First-principles data

- Ba2ZnHgO4 (space group P2/m), 1 + 1 superlattice: HSE06 hybrid DFT theoretical band gap 3.81 eV
- tetragonal Pd₉Sn₂Sb (space group P4/mmm): r2SCAN meta-GGA formation energy -0.46 eV/atom
- triclinic ordered Ge₀.₃₁₂₅Si₀.₆₈₇₅ (space group P1), electrons in the conduction band: r2SCAN + spin-orbit coupling (remark: The undoped crystal's own electrons and holes change the coefficient by 10 μV/K or more up to 10¹⁹ per cm³ at 900 K, and the second set's often at heavier doping and lower temperature too. Those values hang on the gap, and on giving electrons and holes the same relaxation time. r2SCAN usually makes a gap too narrow. HSE06 gives these bands a gap of 1.03 eV) highest power factor over relaxation time (300 K) 16 ×10¹⁰ W/(m K² s), highest power factor over relaxation time (600 K) 36 ×10¹⁰ W/(m K² s), highest power factor over relaxation time (900 K) 58 ×10¹⁰ W/(m K² s)
- tetragonal ordered Mg₀.₅Zn₀.₅S (space group I4̄2d): r2SCAN meta-GGA mean phonon frequency (Mg) 264 cm-1, mean phonon frequency (Zn) 146 cm-1, mean phonon frequency (S) 257 cm-1
- tetragonal Cu₂GaAlSe₄ (space group I4̄2m): r2SCAN meta-GGA elastic constant (C11) 97.6 GPa, elastic constant (C12) 60.6 GPa, elastic constant (C13) 57.7 GPa, elastic constant (C33) 97.5 GPa, elastic constant (C44) 42.2 GPa, elastic constant (C66) 44.7 GPa
- monoclinic SrNpO₄ (space group C2/m): r2SCAN meta-GGA energy above hull 66 meV/atom, cohesive energy 6.13 eV/atom, density 7.77 g/cm³, formation energy with spin-orbit coupling -3.246 eV/atom
- orthorhombic La₂Ag₄Al₅ (space group Immm): r2SCAN meta-GGA mean Bader charge (La) 1.45 e, mean Bader charge (Ag) -1.19 e, mean Bader charge (Al) 0.37 e
- monoclinic Ba₂Ir₃SbO₁₂ (space group C2): r2SCAN meta-GGA largest spin moment within a sphere 0.65 μB
- orthorhombic SrPdO₃ (space group C222₁): r2SCAN meta-GGA gap slope with pressure 3.1 meV/GPa, theoretical gap slope with log volume -0.36 eV, theoretical least direct gap slope with log volume -0.38 eV, hydrostatic bulk modulus 118 GPa
- rhombohedral RbBrF₂ (space group R3̄m): r2SCANh theoretical band gap 4.37 eV
- monoclinic La₂ScInO₆ (space group P2₁/c): r2SCAN meta-GGA bulk over shear modulus 2.21, longitudinal sound speed 6.36 km/s, transverse sound speed 3.38 km/s, mean sound speed 3.78 km/s, Debye temperature 470 K, minimum lattice thermal conductivity 1.3 W/(m K)
- tetragonal TlGaAs₂ (space group I4̄2d): r2SCAN+rVV10 formation energy -0.17 eV/atom